Within HSE06, Al2GaMnSb3Se (R3m) is found to have a magnetic moment of 0.00 μB per formula unit.
Within PBE+U, BaCrInO4 (P-6) (remark: another spin order may be lower) is found to have a total magnetic moment of 1.00 μB/formula unit.
FeMn2Pb (P4/mmm) was studied in GGA-PBEsol (remark: another spin order may be lower), where its total spin moment per formula unit equals 7.93 μB.
CaFeGe (P4/nmm) was studied in r²SCAN, where its net magnetic moment equals 0.00 μB per formula unit.
Rb4Te4Zr (P42/nmc) was studied in HSE06, where its net moment per formula unit equals 0.00 μB.
CrCs2F5 (P4/mmm) was studied in r2SCAN+rVV10, where its net moment per formula unit equals 0.00 μB.
Within MS2, MnRuGa2 (P4/mmm) (remark: other calculations of this phase find no net moment) is found to have a total spin moment of 2.76 μB/formula unit.
BeCl4Tl2 (Pnma) was studied in r2SCAN+rVV10, where its net magnetic moment equals 0.00 μB/formula unit.
Within TM, Tl2MnF6 (P-3m1) (remark: other calculations of this phase find no net moment) is found to have a total magnetic moment of 3.00 μB per formula unit.
Within r²SCAN, NaNb9C6S6 (P-31m) is found to have a total magnetization per formula unit of 0.00 Bohr magnetons.
Ni6Pd6Y5 (Imm2) was studied in r²SCAN (remark: the magnetic order is undecided), where its total spin moment equals 0.71 μB per formula unit.
Within BLYP, A15 GeNb3 is found to have a total magnetic moment of 0.00 μB per formula unit.
GeK2Se3 (P-1) was studied in r²SCAN, where its magnetic moment equals 0.00 μB/formula unit.
CaCoO4Pr (I4mm) was studied in r2SCAN+U (remark: 4f moments left out), where its net magnetic moment equals 0.00 μB/formula unit.
Cu2Te4W (I-42m) was studied in rev-vdW-DF2, where its magnetic moment equals 0.00 μB/formula unit.
Within r²SCAN, Mn7N2Zn (P4/mmm) is found to have a net moment per formula unit of 11.54 μB.
Sc2CrCu9 (P4/mmm) was studied in r²SCAN (remark: another spin order may be lower), where its magnetic moment per formula unit equals 4.58 μB.
K2LiCuTe2 (P-4m2) was studied in r2SCAN+rVV10, where its magnetic moment equals 0.00 μB per formula unit.
Within r2SCAN+U, NiO3V (P-1) is found to have a total magnetic moment per formula unit of 0.00 μB.
Within optB88-vdW, GdRh2Si2 (I4/mmm) (remark: in its own antiferromagnetic order) is found to have a magnetic moment per formula unit of 0.00 μB.
Within r²SCAN, CoCrO4Rb2 (I-4) is found to have a total spin moment per formula unit of 1.00 μB.
Within r2SCAN+rVV10, AgAlSnTe4 (I-4) is found to have a total magnetic moment of 0.00 μB per formula unit.
CrCsF6Ti (C2) was studied in r2SCAN+U, where its magnetic moment per formula unit equals 5.00 μB.
Within r²SCAN, CoFe14Pd (I4/mmm) (remark: another spin order may be lower) is found to have a total spin moment of 39.13 μB/formula unit.
Within r²SCAN, CaHf2N4Zn (R-3m) is found to have a magnetic moment of 0.00 μB/formula unit.
Within r2SCAN+U, Fe2O(BO3) (P21/c) is found to have a magnetic moment per formula unit of 0.00 μB.
Within r²SCAN, AlF7Pb (Imma) is found to have a total spin moment of 0.00 μB/formula unit.
Within r2SCAN+U, Li4TiMoO6 (C2) is found to have a magnetic moment of 0.00 μB per formula unit.
C2Tb3Th (R-3m) was studied in optB86b-vdW (remark: 4f moments left out), where its magnetic moment per formula unit equals 0.00 μB.
GeTe2 (Pa-3) was studied in vdW-DF3-opt2, where its magnetic moment per formula unit equals 0.00 μB.
Within r²SCAN, Bi3Ga3Sc10 (P-62m) is found to have a total spin moment of 0.8 μB/formula unit.
Ba2BiN2Nb (P21/m) was studied in r2SCAN+rVV10, where its magnetic moment equals 0.00 μB per formula unit.